DFT results

Formula & Space group & System & Method & Remark & Result \\
\hline
wolframite-type gallium tantalate & P2/c & - & r2SCAN meta-GGA & - & electron Fröhlich coupling constant 2.22; Eb (electron polaron) 187 meV; polaronic electron mass 1.5 m_e; average LO phonon energy 81 meV \\
CrNi9Sn2 & P4/mmm & - & r2SCAN meta-GGA & - & absolute local spin moment on Cr including SOC 2.32 μ_B; total ms (with SOC) 1.74 μB per formula unit \\
Tb3MnB7(001) surface & Cmcm & terminated by Tb over B & r2SCAN meta-GGA & - & E_vac − EF 2.83 eV \\
LaIr4B4 & P42/n & - & HSE06+SOC & - & undoped thermopower at 300 K with ∇T along a -20 μV K⁻¹; undoped thermopower at 600 K with ∇T along a -36 μV K⁻¹; undoped thermopower at 900 K with ∇T along a -42 μV K⁻¹; intrinsic Seebeck coefficient along the c axis at 300 K 14 μV K⁻¹; intrinsic Seebeck coefficient along the c axis at 600 K 23 μV K⁻¹; intrinsic Seebeck coefficient along the c axis at 900 K 33 μV K⁻¹ \\
HfTiFe3As2 & R3m & 1 + 1 superlattice & MACE-MPA-0+D3(BJ) (machine-learned potential) & - & E_form -0.56 eV atom⁻¹ \\
Ti2F3Br3 & Amm2 & - & r²SCAN+D3(BJ) & doubtful & lattice parameter b 10.06 angstrom; lattice constant c 6.815 angstrom \\
Mg2Zr3TaN6 & C2/m & - & r2SCAN meta-GGA & - & E_form -1.59 eV atom⁻¹ \\
YPd & Cmcm & - & r2SCAN meta-GGA & - & Pd–Pd nearest-neighbor distance 2.90 angstrom; Y–Pd nearest-neighbor distance 2.91 angstrom \\